triclinic LiCu2UCl8 (P-1) / r2SCAN+U / energy above the hull (EAH) 34 meV per atom / crystal density 3.62 g/cm^3
tetragonal Si5H8Cl4 (I-4) / r2SCAN+rVV10 / energy above the hull (EAH) 32 meV per atom / atomization energy per atom 3.25 eV per atom / crystal density 1.69 g/cm^3
orthorhombic Ba2BiAlS5 (Pnma) / r2SCAN+rVV10 / energy above the hull (EAH) 0.0 meV per atom / atomization energy per atom 4.58 eV per atom / crystal density 4.62 g/cm^3 / energy of formation including the spin-orbit interaction -1.649 eV per atom
orthorhombic ScFe2Si2 (Pbcm) / r²SCAN / energy above the hull (EAH) 0.0 meV per atom / atomization energy per atom 5.11 eV per atom / crystal density 5.37 g/cm^3
Sr3Cu (Pnma) / r²SCAN / energy above the hull (EAH) 60 meV per atom / atomization energy per atom 2.30 eV per atom / crystal density 3.28 g/cm^3
orthorhombic TmFeO3 (Pnma) / r2SCAN+U (remark: 4f levels left out) / energy above the hull (EAH) 0.0 meV per atom / crystal density 8.27 g/cm^3 / net magnetisation without the 4f contribution 0.00 μB per formula unit; vs expt.: density = 8.15 g/cm³ (orthorhombic perovskite)
HgS (Pm-3n) / r2SCAN+rVV10 / energy above the hull (EAH) 168 meV per atom / atomization energy per atom 1.98 eV per atom / crystal density 6.06 g/cm^3 / energy of formation including the spin-orbit interaction -0.082 eV per atom; vs expt.: HgS (P3121): density = 8.09 g/cm³ (vermilion); HgS (phase not stated): cohesive energy = 398.3 kJ/mol (298 K); HgS (α (cinnabar), P3121): formation enthalpy = -58.2 kJ/mol (298 K)
hexagonal Na2TaNbTe4 (P-6m2) / r2SCAN+rVV10 / energy above the hull (EAH) 26 meV per atom / atomization energy per atom 4.12 eV per atom / crystal density 6.91 g/cm^3 / energy of formation including the spin-orbit interaction -0.687 eV per atom
tetragonal Ag2CdTiS4 (I-42m) / r²SCAN / energy above the hull (EAH) 27 meV per atom / atomization energy per atom 3.70 eV per atom / crystal density 4.49 g/cm^3
scheelite-type AgTcO4 / r²SCAN / energy above the hull (EAH) 0.0 meV per atom / atomization energy per atom 4.64 eV per atom / crystal density 5.52 g/cm^3
monoclinic AgMn3(H2AsO4)(AsO4)2 (C2/c) / r2SCAN+U / energy above the hull (EAH) 0.0 meV per atom / crystal density 4.60 g/cm^3
Tl2SrMgCl6 (R-3) / r2SCAN+rVV10 / energy above the hull (EAH) 42 meV per atom / atomization energy per atom 3.64 eV per atom / crystal density 4.34 g/cm^3 / energy of formation including the spin-orbit interaction -1.971 eV per atom
Th3Am2O9 (I-4m2) / r²SCAN / energy above the hull (EAH) 48 meV per atom / atomization energy per atom 7.22 eV per atom / crystal density 10.22 g/cm^3 / energy of formation including the spin-orbit interaction -3.818 eV per atom
RuOF2 (Immm) / r2SCAN+rVV10 / energy above the hull (EAH) 32 meV per atom / atomization energy per atom 4.48 eV per atom / crystal density 5.40 g/cm^3
monoclinic Tl3ScSb2S6 (C2/m) / r2SCAN+rVV10 / energy above the hull (EAH) 25 meV per atom / atomization energy per atom 3.73 eV per atom / crystal density 6.15 g/cm^3 / energy of formation including the spin-orbit interaction -0.749 eV per atom
Cs2Ru(NO)Cl5·2H2O (P21/c) / r²SCAN / energy above the hull (EAH) 15 meV per atom / atomization energy per atom 3.54 eV per atom / crystal density 3.07 g/cm^3
rhombohedral CsWBr6 (R3m) / r2SCAN+U+rVV10 / energy above the hull (EAH) 40 meV per atom / crystal density 4.52 g/cm^3
Sr3CaSe4 (P4/mmm) / r2SCAN+rVV10 / energy above the hull (EAH) 16 meV per atom / atomization energy per atom 4.72 eV per atom / crystal density 4.38 g/cm^3
monoclinic MgNiP2O7 (C2) / r2SCAN+U / energy above the hull (EAH) 7 meV per atom / crystal density 3.66 g/cm^3
C5A3 (Ca5Al6O14) / r²SCAN / energy above the hull (EAH) 0.0 meV per atom / atomization energy per atom 6.18 eV per atom / crystal density 3.06 g/cm^3; vs expt.: density = 3067 kg/m³ (X-ray density)
orthorhombic AlTi2V2S8 (Imm2) / r²SCAN / energy above the hull (EAH) 0.0 meV per atom / atomization energy per atom 4.94 eV per atom / crystal density 3.27 g/cm^3
rhombohedral Bi3Mg2Nb3O14 (R-3m) / r²SCAN / energy above the hull (EAH) 68 meV per atom / atomization energy per atom 5.51 eV per atom / crystal density 6.94 g/cm^3 / energy of formation including the spin-orbit interaction -2.288 eV per atom
monoclinic NiCl2·2H2O (C2/m) / r2SCAN+U+rVV10 / energy above the hull (EAH) 3 meV per atom / crystal density 2.66 g/cm^3; vs expt.: density = 2.621 g/cm³ (single crystal, X-ray density, X-ray Weissenberg)
tetragonal NaTbO2 (I41/amd) / r²SCAN (remark: 4f levels left out) / energy above the hull (EAH) 0.0 meV per atom / crystal density 6.46 g/cm^3